First-principles data

Ga1 Rh2 Zn1 (Fm3̄m) by MACE-MPA-0 (machine-learned potential) → frequency of the lowest Γ-point optical mode (negative values denote imaginary frequencies) 175.3 cm^-1
Ac2 F2 Se1 Te1 (P3̄m1) by SevenNet-l3i5 (machine-learned potential) → frequency of the lowest Γ-point optical mode (negative values denote imaginary frequencies) 49.22 cm^-1
RbRhSe2 (R-3m) by PET-OMat-S (machine-learned potential) → frequency of the lowest Γ-point optical mode (negative values denote imaginary frequencies) 65.93 cm^-1, Tr(κ_L)/3 at 300 K 3.580 W/m·K, lattice contribution to the thermal conductivity normal to the c axis at 300 K 4.561 W/m·K, lattice thermal conductivity in the c direction at 300 K 1.619 W/m·K, isotopically pure lattice thermal conductivity κ_pure at 300 K, averaged over x, y and z 3.625 W/m·K
CsMgBeCl5 (P1) by DFT-PBEsol → frequency of the lowest Γ-point optical mode (negative values denote imaginary frequencies) 33.32 cm^-1
As2 Bi6 La3 Sb1 (C2/m) by PET-OMat-S (machine-learned potential) (remark: doubtful: it relaxed to a cell whose proportions differ from the given one's by over 8%) → frequency of the lowest Γ-point optical mode (negative values denote imaginary frequencies) 17.40 cm^-1
Bi1 Sb3 Se1 Te5 (Pm), same cell size and shape as InSb₃SeTe₅ by rVV10 → frequency of the lowest Γ-point optical mode (negative values denote imaginary frequencies) 38.57 cm^-1
O6 S1 Sr1 Zr1 (P312) by DFT-r2SCAN → frequency of the lowest Γ-point optical mode (negative values denote imaginary frequencies) 52.58 cm^-1, ⟨ε_∞⟩ 3.475, directionally averaged long-wavelength refractive index 1.864, birefringence Δn (n_e − n_o) -0.235
Lu1 S4 Ta1 (P2/c) by DFT-r2SCAN → frequency of the lowest Γ-point optical mode (negative values denote imaginary frequencies) 66.54 cm^-1
As4 Bi5 Se1 (Immm) by PET-OMat-S (machine-learned potential) → frequency of the lowest Γ-point optical mode (negative values denote imaginary frequencies) -90.61 cm^-1
Mg2ScNbO6 (R3) by DFT-r2SCAN → frequency of the lowest Γ-point optical mode (negative values denote imaginary frequencies) 213.0 cm^-1, ⟨ε_∞⟩ 4.196, directionally averaged long-wavelength refractive index 2.048, birefringence Δn (n_e − n_o) -0.041
zirconium dialuminide (P6/mmm), -4.5% [11̄00] uniaxial strain, lateral dimensions fixed by DFT-PBEsol → frequency of the lowest Γ-point optical mode (negative values denote imaginary frequencies) 139.9 cm^-1
B6 Mg1 Sc2 (P6/mmm) by DFT-PBEsol → frequency of the lowest Γ-point optical mode (negative values denote imaginary frequencies) 271.1 cm^-1
Bi2 Pd1 Pt2 (R3̄m), (0001) in-plane biaxial strain of -2% by SevenNet-0 (machine-learned potential) → frequency of the lowest Γ-point optical mode (negative values denote imaginary frequencies) 71.17 cm^-1
Au3 Li1 (P4/mmm), same cell size and shape as Au₃Zn by DFT-HSE06 → frequency of the lowest Γ-point optical mode (negative values denote imaginary frequencies) 57.89 cm^-1
Ba1 Ir2 Ru1 (R3m) by DFT-r2SCAN → frequency of the lowest Γ-point optical mode (negative values denote imaginary frequencies) 44.85 cm^-1
Mg6 Mo1 (Fm3̄m) by EAM (force field) → frequency of the lowest Γ-point optical mode (negative values denote imaginary frequencies) 45.70 cm^-1
Sc4InGeC2 (P-6m2) by SevenNet-l3i5 (machine-learned potential) → frequency of the lowest Γ-point optical mode (negative values denote imaginary frequencies) 61.54 cm^-1
SrBiSe3 (C2/m) by DFT-HSE06 → frequency of the lowest Γ-point optical mode (negative values denote imaginary frequencies) 43.79 cm^-1
Pd4S (P-421c), +2% uniaxial strain along [110], other dimensions held by DFT-PBEsol → frequency of the lowest Γ-point optical mode (negative values denote imaginary frequencies) 55.10 cm^-1
As1 Ge2 Ti3 Zr3 (P6̄2m), under biaxial strain of +2% in the (0001) plane, other dimensions fixed by DFT-r2SCAN → frequency of the lowest Γ-point optical mode (negative values denote imaginary frequencies) 130.4 cm^-1
Ag2 Au1 Hf1 (I4/mmm), same cell size and shape as TiAg₂Au by DFT-r2SCAN (remark: doubtful: it relaxed to a cell whose proportions differ from the given one's by over 8%) → frequency of the lowest Γ-point optical mode (negative values denote imaginary frequencies) 104.1 cm^-1
Cd3 Mg1 O4 (P4̄3m) by DFT (LDA) → frequency of the lowest Γ-point optical mode (negative values denote imaginary frequencies) 79.56 cm^-1
In4 Sc3 Ti1 (I4/mmm) by SevenNet-l3i5 (machine-learned potential) → frequency of the lowest Γ-point optical mode (negative values denote imaginary frequencies) 35.55 cm^-1
La1 Lu2 Zn1 (P4mm) by DFT-HSE06 → frequency of the lowest Γ-point optical mode (negative values denote imaginary frequencies) 69.11 cm^-1